tetradymite-type Bi2Te2Se (space group R-3m), +5.4% shear strain between [11-20] and [1-100] by r²SCAN+D3(BJ) -> mean nearest-neighbour (NN) spacing 3.031 Å, distance from bismuth to the closest atom in its first coordination shell 3.022 Å, largest Bi–ligand distance in the first coordination shell 3.119 Å
cubic TiNb4Mo (space group F-43m, no. 216), at the lattice parameters of TiV4Mo by r²SCAN -> mean nearest-neighbour (NN) spacing 2.618 Å, avg. NN distance at the Nb site (6 neighbors) 2.478 Å
orthorhombic V3SiC(001) surface (space group Pnma, no. 62), slab thickness = 11.1 Å by r²SCAN -> mean nearest-neighbour (NN) spacing 2.076 Å, vertical distance between the film's topmost and bottommost nuclei 9.901 Å, minimum atomic pair distance r_min 1.918 Å
hexagonal Hf4SiC2As (space group P-6m2, no. 187), at the lattice parameters of Ti4SiC2As by r²SCAN -> mean nearest-neighbour (NN) spacing 2.284 Å, avg. NN distance at the Hf site (3 neighbors) 2.183 Å
monoclinic V5Mo2(100) surface (space group C2/m, no. 12), slab thickness = 9.0 Å by r²SCAN -> mean nearest-neighbour (NN) spacing 2.489 Å, vertical distance between the film's topmost and bottommost nuclei 7.822 Å, minimum atomic pair distance r_min 2.361 Å
tetragonal NiTe(100) surface (space group I4/m, no. 87), slab thickness = 4.5 Å by r²SCAN -> mean nearest-neighbour (NN) spacing 2.435 Å, vertical distance between the film's topmost and bottommost nuclei 2.794 Å, minimum atomic pair distance r_min 2.357 Å
tetragonal Cs2BaF4 (space group I4/mmm, no. 139), at the lattice parameters of Cs2SrF4 by r²SCAN -> mean nearest-neighbour (NN) spacing 2.522 Å, avg. NN distance at the Ba site (6 neighbors) 2.429 Å
trigonal BaSrPt2Ga2(11-20) surface (space group P-3m1, no. 164), slab thickness = 4.4 Å by r²SCAN -> mean nearest-neighbour (NN) spacing 2.706 Å, vertical distance between the film's topmost and bottommost nuclei 2.943 Å, minimum atomic pair distance r_min 2.456 Å
orthorhombic CrCu5 (space group Cmmm, no. 65), at the lattice parameters of CrNi5 by GGA-PBEsol -> mean nearest-neighbour (NN) spacing 2.440 Å, avg. NN distance at the Cu site (12 neighbors) 2.454 Å
wurtzite-derived Mg2PN3, (100) biaxial strain, ε∥ = +2%, ε⊥ = 0 by r²SCAN -> mean nearest-neighbour (NN) spacing 1.790 Å, distance from nitrogen to the closest atom in its first coordination shell 1.623 Å, largest N–ligand distance in the first coordination shell 1.708 Å
TaVSi2As2 (space group P4mm), +3.6% biaxial strain in the (110) plane, other dimensions held by r²SCAN -> mean nearest-neighbour (NN) spacing 2.576 Å, distance from vanadium to the closest atom in its first coordination shell 2.601 Å, largest V–ligand distance in the first coordination shell 2.858 Å
orthorhombic CaAu5Si2 (space group Immm, no. 71), +1% strain along [010], no Poisson relaxation by r²SCAN -> mean nearest-neighbour (NN) spacing 2.518 Å, distance from calcium to the closest atom in its first coordination shell 3.316 Å, largest Ca–ligand distance in the first coordination shell 3.851 Å
Nb4W3 (space group Cm), (010) surface, 8.0 Å film by r²SCAN -> mean nearest-neighbour (NN) spacing 2.631 Å, vertical distance between the film's topmost and bottommost nuclei 6.422 Å, minimum atomic pair distance r_min 2.509 Å
NiCr2S4 (space group C2/m), (001) surface, 5.1 Å film by GGA-PBEsol -> mean nearest-neighbour (NN) spacing 2.124 Å, vertical distance between the film's topmost and bottommost nuclei 4.365 Å, minimum atomic pair distance r_min 2.058 Å
rhombohedral Sc2Al3BN6 (space group R3, no. 146), at the lattice parameters of Ga2Al3BN6 by GGA-PBEsol -> mean nearest-neighbour (NN) spacing 1.769 Å, avg. NN distance at the Sc site (4 neighbors) 2.047 Å
orthorhombic CdMnSSe (space group Pmm2, no. 25), at the lattice parameters of CdZnSSe by GGA-PBEsol -> mean nearest-neighbour (NN) spacing 2.453 Å, avg. NN distance at the Mn site (4 neighbors) 2.398 Å
trigonal Zr5Se8Te2 (space group P3m1, no. 156), (0001) biaxial strain, ε∥ = -3%, ε⊥ = 0 by r²SCAN+rVV10 -> mean nearest-neighbour (NN) spacing 2.698 Å, distance from selenium to the closest atom in its first coordination shell 2.649 Å, largest Se–ligand distance in the first coordination shell 2.679 Å
orthorhombic RbAu2PS4 (space group I222, no. 23), at the lattice parameters of RbAu2PSe4 by HSE -> mean nearest-neighbour (NN) spacing 2.352 Å, avg. NN distance at the S site (2 neighbors) 2.221 Å
orthorhombic Sc3Se2S(100) surface (space group Immm, no. 71), slab thickness = 5.6 Å by r²SCAN -> mean nearest-neighbour (NN) spacing 2.575 Å, vertical distance between the film's topmost and bottommost nuclei 4.039 Å, minimum atomic pair distance r_min 2.425 Å
monoclinic Ag2Cu2AlInGa2Se4Te4 (space group C2, no. 5), (100) biaxial strain, ε∥ = +2%, ε⊥ = 0 by r²SCAN -> mean nearest-neighbour (NN) spacing 2.550 Å, distance from silver to the closest atom in its first coordination shell 2.676 Å, largest Ag–ligand distance in the first coordination shell 2.796 Å
Zn2SiO4 (space group I-42m), (101) surface, 8.1 Å film by HSE -> mean nearest-neighbour (NN) spacing 1.707 Å, vertical distance between the film's topmost and bottommost nuclei 6.542 Å, minimum atomic pair distance r_min 1.600 Å
pyrite-type SiN2, +2.4% strain along [001], no Poisson relaxation by HSE -> mean nearest-neighbour (NN) spacing 1.603 Å, distance from nitrogen to the closest atom in its first coordination shell 1.461 Å, largest N–ligand distance in the first coordination shell 1.461 Å
orthorhombic MoP2 (space group Cmc21, no. 36), (001) biaxial strain, ε∥ = +1.6%, ε⊥ = 0 by r²SCAN -> mean nearest-neighbour (NN) spacing 2.286 Å, distance from molybdenum to the closest atom in its first coordination shell 2.510 Å, largest Mo–ligand distance in the first coordination shell 2.554 Å
tetragonal TiNbN (space group P4/nmm, no. 129), at the lattice parameters of ZrNbN by r²SCAN -> mean nearest-neighbour (NN) spacing 2.045 Å, avg. NN distance at the Ti site (5 neighbors) 2.286 Å